Computed values

Formula & Space group & Case & Theory & Result \\
\hline
MgTa2N4 & P-3m1 & - & r2SCAN & mean atomic volume 12.5 Å^3/atom \\
(111)-oriented Bi3 O7 Ru1 surface & C222$_1$, No. 20 & top layer O (out of Bi$_2$O), then O, from the bulk band edges & r2SCAN & surface electron affinity 4.99 eV \\